Calculated properties

BiIn2AsS6 [Cm, monoclinic] by r2SCAN+rVV10 → unit cell volume 922.8 Å³, number of formula units Z 4
SrCaPCl [P3m1, trigonal] by MS2 → cell volume V 124.7 Å³, number of formula units Z 1